DFT results

| Formula | Space group | Theory | Elastic constant (C44) [GPa] | Elastic constant (C55) [GPa] | Elastic constant (C66) [GPa] |
|---|---|---|---|---|---|
| Y2Ir | Pnma | DFT (r2SCAN) | 27.5 | 9.5 | 19.9 |